Simulation summary

monoclinic Sc2CrF8 in C2/m
functional: DFT (PBEsol)
volume of the conventional unit cell (Z = 2): 276.8 Å³

RbK5Br6 in C2/m
functional: PBE+D3(BJ)
volume of the conventional unit cell: 868.5 Å³
number of formula units Z: 2
volume per atom: 36.19 Å³

tetragonal Y2SiS in I4_1/amd
functional: PET-OMAD-S (machine-learned potential)
volume of the conventional unit cell (Z = 4): 356.7 Å³
volume per atom: 22.29 Å³

trigonal Ti3CAsN in P-3m1
functional: r2SCAN meta-GGA
volume of the conventional unit cell: 143.0 Å³
number of formula units Z: 2